Computed values

tetragonal Co1 Zn3 [I4/mmm, #139] | the RPA on formation and cohesion (on r2SCAN's orbitals) (remark: from ferromagnetic hcp Co) | energy of formation from the elements within the RPA: 0.01 eV atom⁻¹
B2 RhIn | the RPA on formation and cohesion (on r2SCAN's orbitals) | energy of formation from the elements within the RPA: -0.52 eV atom⁻¹ | E_coh (RPA): 4.58 eV atom⁻¹
monoclinic Al2 In1 P3 [Cc, #9] | the RPA on formation and cohesion (on r2SCAN's orbitals) (remark: from fcc In) | energy of formation from the elements within the RPA: -0.64 eV atom⁻¹
hexagonal Al2 Co1 [P-62m, #189] | the RPA on formation and cohesion (on r2SCAN's orbitals) (remark: from ferromagnetic hcp Co) | energy of formation from the elements within the RPA: -0.36 eV atom⁻¹